First-principles data

Pb4AtBr7 [P3m1] / HSE06 / calculated bandgap: 2.72 eV
Hf2Ti2C3 [I4/mmm], on the lattice of Hf2Mo2C3 / AM05 / calculated bandgap: 0.00 eV
Mg2MoO5 [Cmcm] / r²SCAN0 / calculated bandgap: 4.09 eV
C9H6N2O [P-1] / r²SCAN+rVV10 / calculated bandgap: 3.46 eV
ZrMoO5 (zirconium molybdenum oxide) [C2/c] / HSE06 / calculated bandgap: 3.58 eV
Ta-Cu-Al compound TaCu2Al3 [P4/mmm], on the lattice of TaCu2Zn3 / MS2 / calculated bandgap: 0.00 eV
Li4VN3 (lithium vanadium nitride) [Ibca] / HSE06 / calculated bandgap: 3.06 eV
MgSc2Se [R-3m] / PBEsol / calculated bandgap: 0.00 eV
YCoC [P4/mmm] / r²SCAN / calculated bandgap: 0.00 eV [expt.: YCoC (P42/mmc): band gap = 0 eV (a metal, no gap)]
Li2FeGeO4 [Pmn21] / HSE06 / calculated bandgap: 2.77 eV
CsCdAuS2 (cesium cadmium gold sulfide) [Cmme], on the r2SCAN+rVV10 structure / HISS / calculated bandgap: 3.35 eV [expt.: CsCdAuS2 (phase not stated): band gap = 3.0 eV]
CuC2H4SI [P-1] / DD-r²SCANH with spin-orbit coupling / calculated bandgap: 4.84 eV